Simulation summary

Al$_4$GeS$_7$ (No. 31), electron transport
functional: HSE06+SOC
Seebeck coefficient α for a doping density of 1e+18/cm³ at 900 K: -730 μV/K
Seebeck coefficient α for a doping density of 1e+19/cm³ at 900 K: -532 μV/K
Seebeck coefficient α for a doping density of 1e+20/cm³ at 900 K: -335 μV/K
Seebeck coefficient α for a doping density of 1e+21/cm³ at 900 K: -149 μV/K

spinel Y$_2$MgS$_4$, mobile holes (h⁺)
functional: HSE06+SOC
Seebeck coefficient α for a doping density of 1e+18/cm³ at 900 K: 756 μV/K
Seebeck coefficient α for a doping density of 1e+19/cm³ at 900 K: 558 μV/K
Seebeck coefficient α for a doping density of 1e+20/cm³ at 900 K: 361 μV/K
Seebeck coefficient α for a doping density of 1e+21/cm³ at 900 K: 177 μV/K

Na$_2$OsO$_4$ (No. 189), electron transport
functional: r2SCAN+SOC
remark: The undoped crystal's own electrons and holes change the coefficient by 10 μV/K or more up to 10¹⁸ per cm³ at 300 K, up to 10²⁰ at 600 K and up to 10²¹ at 900 K, and the second set's often at heavier doping and lower temperature too. Those values, of which some even have their sign reversed, hang on the gap, and on giving electrons and holes the same relaxation time. r2SCAN usually makes a gap too narrow. HSE06 gives these bands a gap of 1.79 eV; The electrons are so heavy that they may hop rather than move in bands, which the calculation assumes
Seebeck coefficient α for a doping density of 1e+18/cm³ at 900 K: 385 μV/K
Seebeck coefficient α for a doping density of 1e+19/cm³ at 900 K: 384 μV/K
Seebeck coefficient α for a doping density of 1e+20/cm³ at 900 K: 348 μV/K
Seebeck coefficient α for a doping density of 1e+21/cm³ at 900 K: -171 μV/K

SnBS$_3$ (No. 14), mobile holes (h⁺)
functional: HSE06+SOC
Seebeck coefficient α for a doping density of 1e+18/cm³ at 900 K: 776 μV/K
Seebeck coefficient α for a doping density of 1e+19/cm³ at 900 K: 578 μV/K
Seebeck coefficient α for a doping density of 1e+20/cm³ at 900 K: 380 μV/K
Seebeck coefficient α for a doping density of 1e+21/cm³ at 900 K: 186 μV/K

Rh3InSnSe2 (R-3m), holes
functional: HSE06+SOC
Seebeck coefficient α for a doping density of 1e+18/cm³ at 900 K: -20 μV/K
Seebeck coefficient α for a doping density of 1e+19/cm³ at 900 K: -19 μV/K
Seebeck coefficient α for a doping density of 1e+20/cm³ at 900 K: -13 μV/K
Seebeck coefficient α for a doping density of 1e+21/cm³ at 900 K: 43 μV/K

Na$_3$Sn$_2$ClF$_6$ (No. 167), mobile holes (h⁺)
functional: r2SCAN+SOC
Seebeck coefficient α for a doping density of 1e+18/cm³ at 900 K: 771 μV/K
Seebeck coefficient α for a doping density of 1e+19/cm³ at 900 K: 573 μV/K
Seebeck coefficient α for a doping density of 1e+20/cm³ at 900 K: 374 μV/K
Seebeck coefficient α for a doping density of 1e+21/cm³ at 900 K: 174 μV/K

C₁₈H₁₅AgN₄O₄ (P1̄), negative charge carriers (e⁻)
functional: r2SCAN+SOC
remark: The electrons are so heavy that they may hop rather than move in bands, which the calculation assumes
Seebeck coefficient α for a doping density of 1e+18/cm³ at 900 K: -787 μV/K
Seebeck coefficient α for a doping density of 1e+19/cm³ at 900 K: -589 μV/K
Seebeck coefficient α for a doping density of 1e+20/cm³ at 900 K: -390 μV/K
Seebeck coefficient α for a doping density of 1e+21/cm³ at 900 K: -189 μV/K

Rh$_2$MoO$_6$ (No. 136), mobile holes (h⁺)
functional: r2SCAN+SOC
remark: The undoped crystal's own electrons and holes change the coefficient by 10 μV/K or more up to 10²¹ per cm³ at 300 K, up to 10²¹ at 600 K and up to 10²¹ at 900 K, and the second set's often at heavier doping and lower temperature too. Those values, of which some even have their sign reversed, hang on the overlap, and on giving electrons and holes the same relaxation time. r2SCAN can close a real gap. HSE06 gives these bands a gap of 0.63 eV
Seebeck coefficient α for a doping density of 1e+18/cm³ at 900 K: -31 μV/K
Seebeck coefficient α for a doping density of 1e+19/cm³ at 900 K: -31 μV/K
Seebeck coefficient α for a doping density of 1e+20/cm³ at 900 K: -29 μV/K
Seebeck coefficient α for a doping density of 1e+21/cm³ at 900 K: -14 μV/K

BaV$_2$O$_6$ (barium metavanadate) (No. 12), mobile holes (h⁺)
functional: HSE06+SOC
remark: The holes are so heavy that they may hop rather than move in bands, which the calculation assumes
Seebeck coefficient α for a doping density of 1e+18/cm³ at 900 K: 892 μV/K
Seebeck coefficient α for a doping density of 1e+19/cm³ at 900 K: 694 μV/K
Seebeck coefficient α for a doping density of 1e+20/cm³ at 900 K: 496 μV/K
Seebeck coefficient α for a doping density of 1e+21/cm³ at 900 K: 297 μV/K

CaIn$_2$O$_4$ (calcium indium oxide) (No. 62), electron transport
functional: r2SCAN+SOC
Seebeck coefficient α for a doping density of 1e+18/cm³ at 900 K: -476 μV/K
Seebeck coefficient α for a doping density of 1e+19/cm³ at 900 K: -281 μV/K
Seebeck coefficient α for a doping density of 1e+20/cm³ at 900 K: -113 μV/K

LiAsF6·3H2O (P63mc), holes
functional: HSE06+SOC
Seebeck coefficient α for a doping density of 1e+18/cm³ at 900 K: 793 μV/K
Seebeck coefficient α for a doping density of 1e+19/cm³ at 900 K: 595 μV/K
Seebeck coefficient α for a doping density of 1e+20/cm³ at 900 K: 397 μV/K
Seebeck coefficient α for a doping density of 1e+21/cm³ at 900 K: 202 μV/K

Mg$_2$AuGaSe$_4$ (No. 121), mobile holes (h⁺)
functional: HSE06+SOC
Seebeck coefficient α for a doping density of 1e+18/cm³ at 900 K: 817 μV/K
Seebeck coefficient α for a doping density of 1e+19/cm³ at 900 K: 619 μV/K
Seebeck coefficient α for a doping density of 1e+20/cm³ at 900 K: 421 μV/K
Seebeck coefficient α for a doping density of 1e+21/cm³ at 900 K: 228 μV/K

chalcopyrite AgGaSe2 (I-42d), holes
functional: r2SCAN+SOC
remark: The undoped crystal's own electrons and holes change the coefficient by 10 μV/K or more up to 10¹⁸ per cm³ at 900 K, and the second set's often at heavier doping and lower temperature too. Those values hang on the gap, and on giving electrons and holes the same relaxation time. r2SCAN usually makes a gap too narrow. HSE06 gives these bands a gap of 1.37 eV
Seebeck coefficient α for a doping density of 1e+18/cm³ at 900 K: 425 μV/K
Seebeck coefficient α for a doping density of 1e+19/cm³ at 900 K: 501 μV/K
Seebeck coefficient α for a doping density of 1e+20/cm³ at 900 K: 314 μV/K
Seebeck coefficient α for a doping density of 1e+21/cm³ at 900 K: 153 μV/K

InSbSe (No. 8), mobile holes (h⁺)
functional: HSE06+SOC
Seebeck coefficient α for a doping density of 1e+18/cm³ at 900 K: 657 μV/K
Seebeck coefficient α for a doping density of 1e+19/cm³ at 900 K: 460 μV/K
Seebeck coefficient α for a doping density of 1e+20/cm³ at 900 K: 267 μV/K
Seebeck coefficient α for a doping density of 1e+21/cm³ at 900 K: 108 μV/K

Zn(OH)F (zinc hydroxide fluoride) (No. 62), mobile holes (h⁺)
functional: r2SCAN+SOC
Seebeck coefficient α for a doping density of 1e+18/cm³ at 900 K: 779 μV/K
Seebeck coefficient α for a doping density of 1e+19/cm³ at 900 K: 581 μV/K
Seebeck coefficient α for a doping density of 1e+20/cm³ at 900 K: 383 μV/K
Seebeck coefficient α for a doping density of 1e+21/cm³ at 900 K: 190 μV/K

Rb2GeSi3O9 (P63/m), holes
functional: HSE06+SOC
Seebeck coefficient α for a doping density of 1e+18/cm³ at 900 K: 800 μV/K
Seebeck coefficient α for a doping density of 1e+19/cm³ at 900 K: 602 μV/K
Seebeck coefficient α for a doping density of 1e+20/cm³ at 900 K: 404 μV/K
Seebeck coefficient α for a doping density of 1e+21/cm³ at 900 K: 206 μV/K

Ba$_5$PtSe$_4$ (No. 139), electron transport
functional: HSE06+SOC
Seebeck coefficient α for a doping density of 1e+18/cm³ at 900 K: -560 μV/K
Seebeck coefficient α for a doping density of 1e+19/cm³ at 900 K: -362 μV/K
Seebeck coefficient α for a doping density of 1e+20/cm³ at 900 K: -166 μV/K

Sr$_2$Ta$_2$O$_7$ (strontium pyrotantalate) (No. 36), electron transport
functional: HSE06+SOC
Seebeck coefficient α for a doping density of 1e+18/cm³ at 900 K: -649 μV/K
Seebeck coefficient α for a doping density of 1e+19/cm³ at 900 K: -451 μV/K
Seebeck coefficient α for a doping density of 1e+20/cm³ at 900 K: -258 μV/K
Seebeck coefficient α for a doping density of 1e+21/cm³ at 900 K: -110 μV/K

CuNbF$_6$ (No. 225), mobile holes (h⁺)
functional: r2SCAN+SOC
remark: The undoped crystal's own electrons and holes change the coefficient by 10 μV/K or more up to 10¹⁹ per cm³ at 600 K and up to 10²⁰ at 900 K, and the second set's often at heavier doping and lower temperature too. Those values hang on the gap, and on giving electrons and holes the same relaxation time. r2SCAN usually makes a gap too narrow. HSE06 gives these bands a gap of 1.89 eV
Seebeck coefficient α for a doping density of 1e+18/cm³ at 900 K: 300 μV/K
Seebeck coefficient α for a doping density of 1e+19/cm³ at 900 K: 305 μV/K
Seebeck coefficient α for a doping density of 1e+20/cm³ at 900 K: 336 μV/K
Seebeck coefficient α for a doping density of 1e+21/cm³ at 900 K: 282 μV/K

Ge$_3$F$_8$ (No. 14), electron transport
functional: HSE06+SOC
Seebeck coefficient α for a doping density of 1e+18/cm³ at 900 K: -729 μV/K
Seebeck coefficient α for a doping density of 1e+19/cm³ at 900 K: -531 μV/K
Seebeck coefficient α for a doping density of 1e+20/cm³ at 900 K: -333 μV/K
Seebeck coefficient α for a doping density of 1e+21/cm³ at 900 K: -137 μV/K

ZnBe$_2$Se$_3$ (No. 9), electron transport
functional: r2SCAN+SOC
Seebeck coefficient α for a doping density of 1e+18/cm³ at 900 K: -613 μV/K
Seebeck coefficient α for a doping density of 1e+19/cm³ at 900 K: -416 μV/K
Seebeck coefficient α for a doping density of 1e+20/cm³ at 900 K: -231 μV/K
Seebeck coefficient α for a doping density of 1e+21/cm³ at 900 K: -84 μV/K

Ag$_2$HgSnSe$_3$S (No. 8), electron transport
functional: HSE06+SOC
Seebeck coefficient α for a doping density of 1e+18/cm³ at 900 K: -280 μV/K
Seebeck coefficient α for a doping density of 1e+19/cm³ at 900 K: -172 μV/K
Seebeck coefficient α for a doping density of 1e+20/cm³ at 900 K: -68 μV/K

Zn$_2$Si$_2$AsP$_3$ (No. 5), mobile holes (h⁺)
functional: r2SCAN+SOC
Seebeck coefficient α for a doping density of 1e+18/cm³ at 900 K: 681 μV/K
Seebeck coefficient α for a doping density of 1e+19/cm³ at 900 K: 484 μV/K
Seebeck coefficient α for a doping density of 1e+20/cm³ at 900 K: 296 μV/K
Seebeck coefficient α for a doping density of 1e+21/cm³ at 900 K: 137 μV/K

CdZn$_4$Se$_4$S (No. 44), mobile holes (h⁺)
functional: r2SCAN+SOC
Seebeck coefficient α for a doping density of 1e+18/cm³ at 900 K: 682 μV/K
Seebeck coefficient α for a doping density of 1e+19/cm³ at 900 K: 485 μV/K
Seebeck coefficient α for a doping density of 1e+20/cm³ at 900 K: 292 μV/K
Seebeck coefficient α for a doping density of 1e+21/cm³ at 900 K: 135 μV/K